DFT results

Sn2Nb3TiC2 [#156] by r2SCAN meta-GGA => conventional cell volume (Z = 1) 125.5 Å³
InNaCs2H6 [#225] by r2SCAN meta-GGA => unit cell volume 694.1 Å³, number of formula units Z 4, volume per atom 17.35 Å³
Pd4SrSi2 [#136] by r2SCAN meta-GGA => volume of the unit cell (14 atoms) 237.6 Å³
InGeTe3 [#162] by r2SCAN+rVV10 => cell volume V 319.0 Å³, number of atoms in the cell 10
CuBiSe2 [#62] by r2SCAN+rVV10 => volume of the unit cell 393.0 Å³, number of atoms in the cell 16
ZnLu2Mg [#225] by WC => cell volume 349.2 Å³, number of atoms in the cell 16
Nb6ErCsBr18 [#163] by r2SCAN+rVV10 => volume of the unit cell (Z = 2) 1471 Å³, volume per atom 28.29 Å³
L12 Pd3Lu by r2SCAN+rVV10 => unit-cell volume 65.40 Å³, number of atoms in the cell 4
CPN3 [#167] by HSE06 hybrid DFT => unit cell volume (hexagonal axes, 30 atoms) 204.3 Å³
PdNb [#129] by HSE06 hybrid DFT => volume of the unit cell (4 atoms) 65.55 Å³
AlAuS2 [#84] by HSE06 hybrid DFT => volume of the unit cell (Z = 2) 235.5 Å³
LiNaTe [#62] by r2SCAN meta-GGA => cell volume 293.9 Å³, number of formula units Z 4, volume per atom 24.49 Å³